First-principles data

derived from r²SCAN, and from the RPA on the lowest face (on RPBE's orbitals, with r²SCAN's relaxation) run on beta′-AgZn (space group Pm-3m, no. 221) finished: Rice–Thomson ratio μb/γ (b = atomic spacing, γ = RPA surface energy) = 5.39